Computed values

Task: estimate the r2SCAN meta-GGA result for NaAs (P4/mmm).
Answer: total magnetic moment 0.00 μB/formula unit

Q: What does r2SCAN meta-GGA give for ScTa2S4 (P21/m)?
A: The magnetic moment is 0.00 μB per formula unit.

Task: estimate the r2SCAN meta-GGA result for Li$_{2}$SnSe$_{3}$ (C2/m).
Answer: net magnetic moment 0.00 μB/formula unit

Task: estimate the r2SCAN meta-GGA result for Zr$_{6}$FeAl$_{2}$ (P$\bar{6}$2m).
Answer: total spin moment 0.00 μB/formula unit

Q: What does r2SCAN meta-GGA give for Co2SnSb (P-6m2)?
A: The net magnetic moment is 0.00 μB/formula unit.

Q: What does r²SCAN+rVV10 give for SiPS (Cmm2)?
A: The net magnetic moment is 0.00 μB/formula unit.

Q: What does r2SCAN meta-GGA give for Mn$_{3}$CoP$_{2}$ (Pmc2$_{1}$)?
A: The net magnetic moment is 0.00 μB/formula unit.

Task: estimate the r2SCAN meta-GGA result for CsN3 (R-3m).
Answer: total magnetic moment per formula unit 0.00 μB